First-principles data

CaIn2Cl4 (space group Pbam) by hybrid DFT (HSE06) -> theoretical band gap 2.98 eV